Formula  Space group  Functional  Result  measured
InAl2BN4  Cm  r2SCAN  cell parameter a 11.38 Å; lattice constant b 3.126 Å; length of lattice vector c 5.336 Å; ρ 4.650 g/cc; average nearest-neighbor distance 1.766 Å; β (conventional cell) 117.6 deg  -
KNbO3  Pm-3m  optB88-vdW  cell parameter a 4.015 Å  a = 4.007 Å (perovskite, single lattice constant given, cubic cell implied)